Calculated properties

Calculations on ZrPtSn intermetallic in P6_3mc with r2SCAN yield an energy above hull of 186 meV/atom, a cohesive energy of 5.84 eV/atom, a states at Fermi level of 0.14 per eV per atom, an unenhanced Sommerfeld coefficient of 0.99 mJ/(mol K²), a density of 10.9 g/cm³ and a formation energy with spin-orbit coupling of -0.956 eV/atom. With r2SCAN+rVV10, we obtain for Ba10Sb4O3 in I4/mmm an energy above hull of 21 meV/atom, a cohesive energy of 4.28 eV/atom, a states at Fermi level of 0.42 per eV per atom, an unenhanced Sommerfeld coefficient of 16.7 mJ/(mol K²), a density of 5.65 g/cm³ and a formation energy with spin-orbit coupling of -1.807 eV/atom. Calculations on SrMg2Sn4 in C2/c with r2SCAN yield an energy above hull of 90 meV/atom, a cohesive energy of 2.89 eV/atom, a states at Fermi level of 0.39 per eV per atom, an unenhanced Sommerfeld coefficient of 6.51 mJ/(mol K²), a density of 5.28 g/cm³ and a formation energy with spin-orbit coupling of -0.280 eV/atom. Calculations on LaNiO2 in P4/mmm with r2SCAN yield an energy above hull of 145 meV/atom, a cohesive energy of 6.02 eV/atom, a states at Fermi level of 0.10 per eV per atom, an unenhanced Sommerfeld coefficient of 0.96 mJ/(mol K²) and a density of 7.26 g/cm³. With r2SCAN, we obtain for La5B3O13 in P6_3/m an energy above hull of 108 meV/atom, a cohesive energy of 6.76 eV/atom, a states at Fermi level of 0.51 per eV per atom, an unenhanced Sommerfeld coefficient of 25.4 mJ/(mol K²) and a density of 5.80 g/cm³. With r2SCAN, we obtain for Y3MgRhIr2In2 in Amm2 an energy above hull of 13 meV/atom, a cohesive energy of 5.06 eV/atom, a states at Fermi level of 0.62 per eV per atom, an unenhanced Sommerfeld coefficient of 13.05 mJ/(mol K²), a density of 8.87 g/cm³ and a formation energy with spin-orbit coupling of -0.766 eV/atom. Calculations on ordered Mg0.5Zn0.5Ag3 in P-6m2 with r2SCAN yield an energy above hull of 17 meV/atom, a cohesive energy of 2.61 eV/atom, a states at Fermi level of 0.23 per eV per atom, an unenhanced Sommerfeld coefficient of 2.16 mJ/(mol K²) and a density of 9.03 g/cm³. Calculations on the calcium gallium silicide Ca5Ga2Si in I4/mcm with r2SCAN yield an energy above hull of 46 meV/atom, a cohesive energy of 3.04 eV/atom, a states at Fermi level of 0.63 per eV per atom, an unenhanced Sommerfeld coefficient of 11.92 mJ/(mol K²) and a density of 2.71 g/cm³. Calculations on La2Au17 in R-3m with r2SCAN yield an energy above hull of 26 meV/atom, a cohesive energy of 3.81 eV/atom, a states at Fermi level of 0.40 per eV per atom, an unenhanced Sommerfeld coefficient of 17.9 mJ/(mol K²), a density of 15.97 g/cm³ and a formation energy with spin-orbit coupling of -0.335 eV/atom. Calculations on the sodium copper magnesium selenide Na2Cu2MgSe4 in C2/m with r2SCAN yield an energy above hull of 54 meV/atom, a cohesive energy of 3.23 eV/atom, a states at Fermi level of 0.48 per eV per atom, an unenhanced Sommerfeld coefficient of 10.26 mJ/(mol K²) and a density of 4.59 g/cm³. Calculations on Y5PdS4 in C2/m with r2SCAN yield an energy above hull of 22 meV/atom, a cohesive energy of 5.62 eV/atom, a states at Fermi level of 0.45 per eV per atom, an unenhanced Sommerfeld coefficient of 10.5 mJ/(mol K²) and a density of 5.16 g/cm³. With r2SCAN, we obtain for Sc5Mg4Cu intermetallic in P4/mmm an energy above hull of 17 meV/atom, a cohesive energy of 3.16 eV/atom, a states at Fermi level of 0.81 per eV per atom, an unenhanced Sommerfeld coefficient of 19.1 mJ/(mol K²) and a density of 2.91 g/cm³.